Simulation summary

compound; symmetry; system; functional; result
Ca2Rh3Al; R-3m; -; r²SCAN; "minimum Rh–Al interatomic distance 2.56 Å; minimum Ca–Rh interatomic distance 2.94 Å"
Cu2MnGaS4; I-42m; at 300 K; r²SCAN; "50% thermal conductivity accumulation frequency 44 cm-1; 90% thermal conductivity accumulation frequency 76 cm-1"